With r²SCAN+rVV10, we obtain for SnAs$_2$S$_6$ (R3) a V/N of 24.1 Å³/atom.
With DFT (r2SCAN), we obtain for SrAu2In5 (Immm) a V/N of 24.8 Å³/atom.
Calculations on CsLiHfSe$_3$ (P2$_1$/m) with r²SCAN+rVV10 yield a V/N of 28.1 Å³/atom.
With hybrid DFT (HSE06), we obtain for Cu$_2$HgPbS$_2$Se$_2$ (Fmm2) a V/N of 23.9 Å³/atom.